Simulation summary

## Ba4P2Te in I-42d
r²SCAN+rVV10 results
unit-cell volume: 990.6 Å³
number of atoms in the cell: 28

## GaInN2 in P3m1
MACE-MPA-0 (machine-learned potential) results
cell volume: 111.2 Å³
number of atoms in the cell: 8
volume per atom: 13.90 Å³

## FeB-type TiSi in Pnma
CHGNet 0.3.0 (machine-learned potential) results
unit cell volume (Z = 4): 118.4 Å³

## SrB2O2S2 in C2/c
r2SCAN results
cell volume: 531.4 Å³
number of formula units Z: 4

## FeScBa2O6 in Fm-3m
PBEsol results
cell volume V (40 atoms): 501.0 Å³
volume per atom: 12.53 Å³

## gray tin (Sn)
PET-OMat-S (machine-learned potential) results
volume of the conventional unit cell: 294.6 Å³
number of atoms in the cell: 8
volume per atom: 36.83 Å³

## Cr4La2SiGe3C2 in I4mm
r2SCAN results
unit-cell volume: 373.9 Å³
number of atoms in the cell: 24

## Al3Ga4N2As5 in R3m
r2SCAN results
volume of the unit cell (hexagonal axes): 804.5 Å³
number of formula units Z: 3

## AlRh2Si in Fm-3m
r2SCAN results
unit-cell volume (16 atoms): 207.5 Å³
volume per atom: 12.97 Å³

## PuCsHCl6 in P1
r²SCAN+U results
unit cell volume: 301.2 Å³
number of atoms in the cell: 9
volume per atom: 33.47 Å³

## cubic TiPbO3
B3LYP results
volume of the unit cell (Z = 1): 62.15 Å³
volume per atom: 12.43 Å³

## AgNbO3 in Pm-3m
PBEsol results
unit-cell volume (Z = 1): 61.29 Å³

## BiAs3SeTe5 in Cm
PET-MAD-S 1.6+D3(BJ) (machine-learned potential) results
unit cell volume: 589.5 Å³
number of atoms in the cell: 20

## WO3 in P6mm
r2SCAN results
cell volume: 182.2 Å³
number of atoms in the cell: 12

## AgSbO3 in C2/m
PET-OMAD-S (machine-learned potential) results
unit-cell volume: 282.0 Å³
number of atoms in the cell: 20
volume per atom: 14.10 Å³

## Ta4NbWC3 in P3m1
N12 results
volume of the conventional unit cell: 119.7 Å³
number of atoms in the cell: 9